DFT results

Tb$_4$N$_2$Te$_3$ (space group Pnna, no. 52) by r2SCAN+rVV10 => effective hole mass parallel to b 0.17 m0, c-axis hole effective mass 1.2 m0, effective mass of holes in the a direction 2.3 m0
BC$_9$N$_2$Br$_2$Cl$_5$F$_2$ (space group P-1, no. 2) by r2SCAN+rVV10 => effective mass of holes at an angle of 11° to [111] 4.6 m0, effective mass of holes at an angle of 4° to [11−1] 12 m0, effective mass of holes at an angle of 14° to [1−10] 36 m0
TiCs$_2$Te$_3$ (space group Cmcm, no. 63) by r2SCAN+rVV10 => c-axis hole effective mass 0.17 m0, effective hole mass parallel to b 4.5 m0, effective mass of holes in the a direction 32 m0
C$_{10}$H$_{18}$MgN$_{12}$O$_6$ (space group P-1, no. 2) by r2SCAN+rVV10 => effective mass of holes at an angle of 14° to [1−11] 4.2 m0, effective mass of holes at an angle of 9° to [110] 9.1 m0, effective mass of holes at an angle of 3° to [10−1] 17 m0
AgKCs$_2$O$_2$ (space group Pnnm, no. 58) by r2SCAN+rVV10 => c-axis hole effective mass 4.2 m0, effective mass of holes in the a direction 5.5 m0, effective hole mass parallel to b 5.7 m0
AgInNpS4 (space group Imma) by r²SCAN => effective hole mass parallel to b 0.67 m0, c-axis hole effective mass 3.1 m0, effective mass of holes in the a direction 5.3 m0
VSn$_3$Sr$_4$O$_{12}$ (space group Fmmm, no. 69) by r2SCAN+U => effective mass of holes in the a direction 5.0 m0, effective hole mass parallel to b 6.6 m0, c-axis hole effective mass 7.1 m0
CrSbI$_6$ (space group C2, no. 5) by r2SCAN+U+rVV10 => m$_h$* (17° from a*) 0.91 m0, hole effective mass m$_h$* at 17° from [001] 2.3 m0, effective hole mass parallel to b 2.4 m0